First-principles data

- Ta2Nb3W [R-3m, No. 166]: r2SCAN meta-GGA volume of the conventional unit cell (hexagonal axes, Z = 3) 328.1 Å³, volume per atom 18.23 Å³